r2SCAN gives Y₃Co₂Ge₄ in C2/m, No. 12 a bare plasma frequency ωpl of 2.18 eV, a Fermi velocity vF (rms) of 3.26 ×10⁵ m/s, a ρ0 × λ of 37.4 ×10⁻¹⁶ Ω m², a lowest free-carrier plasma energy of 0.74 eV, a max. plasma freq. of 3.13 eV and a ρ × λ (best axis) of 18.2 ×10⁻¹⁶ Ω m².
r2SCAN+rVV10 gives SrGaAs in Pnma, No. 62 a bare plasma frequency ωpl of 0.89 eV, a Fermi velocity vF (rms) of 4.37 ×10⁵ m/s, a ρ0 × λ of 296 ×10⁻¹⁶ Ω m², a lowest free-carrier plasma energy of 0.56 eV, a max. plasma freq. of 1.25 eV and a ρ × λ (best axis) of 161 ×10⁻¹⁶ Ω m².
r2SCAN gives Hf₂TiAl in P4/mmm, No. 123 a bare plasma frequency ωpl of 2.92 eV, a Fermi velocity vF (rms) of 2.77 ×10⁵ m/s, a ρ0 × λ of 17.3 ×10⁻¹⁶ Ω m², a lowest free-carrier plasma energy of 2.78 eV, a max. plasma freq. of 2.99 eV and a ρ × λ (best axis) of 16.8 ×10⁻¹⁶ Ω m².
r2SCAN predicts that ZrV₃S₆ in P6₃22, No. 182 has a bare plasma frequency ωpl of 0.53 eV, a Fermi velocity vF (rms) of 0.74 ×10⁵ m/s, a ρ0 × λ of 145 ×10⁻¹⁶ Ω m², a lowest free-carrier plasma energy of 0.48 eV, a max. plasma freq. of 0.60 eV and a ρ × λ (best axis) of 115 ×10⁻¹⁶ Ω m².
r2SCAN predicts that V₆ZnGa in Amm2, No. 38 has a bare plasma frequency ωpl of 2.57 eV, a Fermi velocity vF (rms) of 2.10 ×10⁵ m/s, a ρ0 × λ of 16.7 ×10⁻¹⁶ Ω m², a lowest free-carrier plasma energy of 2.33 eV, a max. plasma freq. of 2.75 eV and a ρ × λ (best axis) of 14.8 ×10⁻¹⁶ Ω m².
r2SCAN gives Mn₂Co₂IrPtGa₂ in P-4m2, No. 115 a bare plasma frequency ωpl of 4.31 eV, a Fermi velocity vF (rms) of 5.38 ×10⁵ m/s, a ρ0 × λ of 15.2 ×10⁻¹⁶ Ω m², a lowest free-carrier plasma energy of 4.18 eV, a max. plasma freq. of 4.38 eV and a ρ × λ (best axis) of 14.6 ×10⁻¹⁶ Ω m².
r2SCAN predicts that YSc₂MgRh₄ in R-3m, No. 166 has a bare plasma frequency ωpl of 4.89 eV, a Fermi velocity vF (rms) of 7.32 ×10⁵ m/s, a ρ0 × λ of 15.9 ×10⁻¹⁶ Ω m², a lowest free-carrier plasma energy of 4.81 eV, a max. plasma freq. of 5.03 eV and a ρ × λ (best axis) of 15.0 ×10⁻¹⁶ Ω m².
r2SCAN+rVV10 predicts that Ba₃Au₈Bi₃ in C2/m, No. 12 has a bare plasma frequency ωpl of 2.97 eV, a Fermi velocity vF (rms) of 5.09 ×10⁵ m/s, a ρ0 × λ of 30.2 ×10⁻¹⁶ Ω m², a lowest free-carrier plasma energy of 2.23 eV, a max. plasma freq. of 3.48 eV and a ρ × λ (best axis) of 21.7 ×10⁻¹⁶ Ω m².
r2SCAN predicts that TbPdSb2 in P4/nmm has a bare plasma frequency ωpl of 4.50 eV, a Fermi velocity vF (rms) of 5.79 ×10⁵ m/s, a ρ0 × λ of 15.4 ×10⁻¹⁶ Ω m², a lowest free-carrier plasma energy of 2.92 eV, a max. plasma freq. of 5.11 eV and a ρ × λ (best axis) of 12.1 ×10⁻¹⁶ Ω m².
r2SCAN gives Ti12Nb6Ir in R-3 a bare plasma frequency ωpl of 1.78 eV, a Fermi velocity vF (rms) of 1.70 ×10⁵ m/s, a ρ0 × λ of 28.4 ×10⁻¹⁶ Ω m², a lowest free-carrier plasma energy of 1.51 eV, a max. plasma freq. of 1.90 eV and a ρ × λ (best axis) of 25.2 ×10⁻¹⁶ Ω m².
r2SCAN predicts that YPd5Ga7 in Imm2 has a bare plasma frequency ωpl of 3.21 eV, a Fermi velocity vF (rms) of 4.45 ×10⁵ m/s, a ρ0 × λ of 23.8 ×10⁻¹⁶ Ω m², a lowest free-carrier plasma energy of 2.38 eV, a max. plasma freq. of 4.26 eV and a ρ × λ (best axis) of 15.9 ×10⁻¹⁶ Ω m².
r2SCAN gives ScPdPtGa in F-43m, No. 216 a bare plasma frequency ωpl of 5.99 eV, a Fermi velocity vF (rms) of 6.99 ×10⁵ m/s and a ρ0 × λ of 9.75 ×10⁻¹⁶ Ω m².
r2SCAN predicts that TaCoNiPt in Pmmm, No. 47 has a bare plasma frequency ωpl of 2.76 eV, a Fermi velocity vF (rms) of 4.59 ×10⁵ m/s, a ρ0 × λ of 34.5 ×10⁻¹⁶ Ω m², a lowest free-carrier plasma energy of 2.55 eV, a max. plasma freq. of 3.01 eV and a ρ × λ (best axis) of 30.5 ×10⁻¹⁶ Ω m².
r2SCAN gives Au₅ZnAl₂ in C2/c, No. 15 a bare plasma frequency ωpl of 5.08 eV, a Fermi velocity vF (rms) of 7.51 ×10⁵ m/s, a ρ0 × λ of 15.6 ×10⁻¹⁶ Ω m², a lowest free-carrier plasma energy of 4.74 eV, a max. plasma freq. of 5.63 eV and a ρ × λ (best axis) of 13.6 ×10⁻¹⁶ Ω m².
r2SCAN predicts that V₃CoIr₆ in P2₁/m, No. 11 has a bare plasma frequency ωpl of 2.94 eV, a Fermi velocity vF (rms) of 2.81 ×10⁵ m/s, a ρ0 × λ of 17.8 ×10⁻¹⁶ Ω m², a lowest free-carrier plasma energy of 2.55 eV, a max. plasma freq. of 3.54 eV and a ρ × λ (best axis) of 12.4 ×10⁻¹⁶ Ω m².
r2SCAN predicts that Hf₃GeN in Cmcm, No. 63 has a bare plasma frequency ωpl of 3.41 eV, a Fermi velocity vF (rms) of 4.18 ×10⁵ m/s, a ρ0 × λ of 19.2 ×10⁻¹⁶ Ω m², a lowest free-carrier plasma energy of 2.45 eV, a max. plasma freq. of 4.53 eV and a ρ × λ (best axis) of 11.6 ×10⁻¹⁶ Ω m².
r2SCAN predicts that Y₂Cu₃Ga in Fmmm, No. 69 has a bare plasma frequency ωpl of 4.10 eV, a Fermi velocity vF (rms) of 4.34 ×10⁵ m/s, a ρ0 × λ of 14.0 ×10⁻¹⁶ Ω m², a lowest free-carrier plasma energy of 3.67 eV, a max. plasma freq. of 4.49 eV and a ρ × λ (best axis) of 12.8 ×10⁻¹⁶ Ω m².
r2SCAN gives La₂Au₃ZnSi₄ in P-4m2, No. 115 a bare plasma frequency ωpl of 3.74 eV, a Fermi velocity vF (rms) of 7.31 ×10⁵ m/s, a ρ0 × λ of 27.1 ×10⁻¹⁶ Ω m², a lowest free-carrier plasma energy of 2.73 eV, a max. plasma freq. of 4.15 eV and a ρ × λ (best axis) of 22.2 ×10⁻¹⁶ Ω m².
r2SCAN predicts that Zr₂FeP in Amm2, No. 38 has a bare plasma frequency ωpl of 2.45 eV, a Fermi velocity vF (rms) of 2.64 ×10⁵ m/s, a ρ0 × λ of 23.3 ×10⁻¹⁶ Ω m², a lowest free-carrier plasma energy of 1.78 eV, a max. plasma freq. of 2.97 eV and a ρ × λ (best axis) of 16.3 ×10⁻¹⁶ Ω m².
r2SCAN predicts that La₂Rh₃ZnP₄ in P-4m2, No. 115 has a bare plasma frequency ωpl of 4.05 eV, a Fermi velocity vF (rms) of 5.88 ×10⁵ m/s, a ρ0 × λ of 18.3 ×10⁻¹⁶ Ω m², a lowest free-carrier plasma energy of 2.47 eV, a max. plasma freq. of 4.64 eV and a ρ × λ (best axis) of 14.1 ×10⁻¹⁶ Ω m².
r2SCAN gives La4Sn2O in P21/m a bare plasma frequency ωpl of 1.13 eV, a Fermi velocity vF (rms) of 2.05 ×10⁵ m/s, a ρ0 × λ of 85.0 ×10⁻¹⁶ Ω m², a lowest free-carrier plasma energy of 0.93 eV, a max. plasma freq. of 1.37 eV and a ρ × λ (best axis) of 60.6 ×10⁻¹⁶ Ω m².
r2SCAN gives BaMg₂PtZn in I4mm, No. 107 a bare plasma frequency ωpl of 4.46 eV, a Fermi velocity vF (rms) of 6.03 ×10⁵ m/s, a ρ0 × λ of 16.5 ×10⁻¹⁶ Ω m², a lowest free-carrier plasma energy of 4.37 eV, a max. plasma freq. of 4.51 eV and a ρ × λ (best axis) of 15.5 ×10⁻¹⁶ Ω m².
r2SCAN+rVV10 gives Ag₂BeSnTe₄ in I-42m, No. 121 a bare plasma frequency ωpl of 0.60 eV, a Fermi velocity vF (rms) of 2.77 ×10⁵ m/s, a ρ0 × λ of 406 ×10⁻¹⁶ Ω m², a lowest free-carrier plasma energy of 0.47 eV, a max. plasma freq. of 0.65 eV and a ρ × λ (best axis) of 365 ×10⁻¹⁶ Ω m².
r2SCAN gives TiCoRuGe in F-43m a bare plasma frequency ωpl of 2.88 eV, a Fermi velocity vF (rms) of 3.50 ×10⁵ m/s and a ρ0 × λ of 21.6 ×10⁻¹⁶ Ω m².
r2SCAN gives MgTaRuRh in F-43m, No. 216 a bare plasma frequency ωpl of 1.72 eV, a Fermi velocity vF (rms) of 4.69 ×10⁵ m/s and a ρ0 × λ of 80.1 ×10⁻¹⁶ Ω m².
r2SCAN gives Mg2Pt5Ga in Pbam a bare plasma frequency ωpl of 3.64 eV, a Fermi velocity vF (rms) of 4.40 ×10⁵ m/s, a ρ0 × λ of 18.7 ×10⁻¹⁶ Ω m², a lowest free-carrier plasma energy of 3.48 eV, a max. plasma freq. of 3.83 eV and a ρ × λ (best axis) of 18.5 ×10⁻¹⁶ Ω m².
r2SCAN gives LaNi₃In₂ in P-62m, No. 189 a bare plasma frequency ωpl of 3.00 eV, a Fermi velocity vF (rms) of 2.75 ×10⁵ m/s, a ρ0 × λ of 16.8 ×10⁻¹⁶ Ω m², a lowest free-carrier plasma energy of 2.81 eV, a max. plasma freq. of 3.35 eV and a ρ × λ (best axis) of 12.1 ×10⁻¹⁶ Ω m².
r2SCAN gives La₃CuGe₃ in Imm2, No. 44 a bare plasma frequency ωpl of 1.81 eV, a Fermi velocity vF (rms) of 2.54 ×10⁵ m/s, a ρ0 × λ of 43.2 ×10⁻¹⁶ Ω m², a lowest free-carrier plasma energy of 0.48 eV, a max. plasma freq. of 2.83 eV and a ρ × λ (best axis) of 19.3 ×10⁻¹⁶ Ω m².
r2SCAN gives CaSc4Zn5 in P4/mmm a bare plasma frequency ωpl of 3.88 eV, a Fermi velocity vF (rms) of 3.99 ×10⁵ m/s, a ρ0 × λ of 14.0 ×10⁻¹⁶ Ω m², a lowest free-carrier plasma energy of 2.68 eV, a max. plasma freq. of 4.36 eV and a ρ × λ (best axis) of 11.5 ×10⁻¹⁶ Ω m².
r2SCAN predicts that D03 Fe₃Si has a bare plasma frequency ωpl of 6.29 eV, a Fermi velocity vF (rms) of 4.94 ×10⁵ m/s, a ρ0 × λ of 7.02 ×10⁻¹⁶ Ω m² and a degree of spin polarization of the current of 53 %.
r2SCAN predicts that MgInGa in Amm2 has a bare plasma frequency ωpl of 8.64 eV, a Fermi velocity vF (rms) of 12.8 ×10⁵ m/s, a ρ0 × λ of 8.86 ×10⁻¹⁶ Ω m², a lowest free-carrier plasma energy of 8.40 eV, a max. plasma freq. of 8.98 eV and a ρ × λ (best axis) of 8.19 ×10⁻¹⁶ Ω m².
r2SCAN predicts that YPtSn₂ in Cmcm, No. 63 has a bare plasma frequency ωpl of 4.18 eV, a Fermi velocity vF (rms) of 7.26 ×10⁵ m/s, a ρ0 × λ of 21.5 ×10⁻¹⁶ Ω m², a lowest free-carrier plasma energy of 2.68 eV, a max. plasma freq. of 4.78 eV and a ρ × λ (best axis) of 16.6 ×10⁻¹⁶ Ω m².